Q: What does r2SCAN+U give for Gd2MoO6 (I4_1/acd, no. 142)?
A: The unit-cell volume (72 atoms) is 961.9 Å³.

Q: What does PBE give for CaMg7Si4 (P-43m, no. 215)?
A: The unit-cell volume is 270.4 Å³, the number of formula units Z is 1 and the volume per atom is 22.54 Å³.

Q: What does r2SCAN+rVV10 give for Mn3(NH3)Se3 (P2_1/m, no. 11)?
A: The unit-cell volume is 357.0 Å³ and the number of atoms in the cell is 20.

Task: estimate the PBE result for FePt2Ni (P4/mmm, no. 123).
Answer: unit-cell volume 55.03 Å³ and number of formula units Z 1

Task: estimate the r2SCAN result for ordered BaZr0.5Ti0.5O3 (Fm-3m, no. 225).
Answer: unit-cell volume 550.5 Å³ and number of atoms in the cell 40

Task: estimate the PBEsol result for BaPtGa (P-6m2, no. 187).
Answer: unit-cell volume 76.98 Å³ and number of atoms in the cell 3

Q: What does r2SCAN give for Mg2Pt (I4/mcm, no. 140)?
A: The unit-cell volume (12 atoms) is 224.6 Å³.

Task: estimate the LDA result for InAl2AsSb2 (P3m1).
Answer: unit-cell volume (Z = 1) 168.3 Å³ and volume per atom 28.04 Å³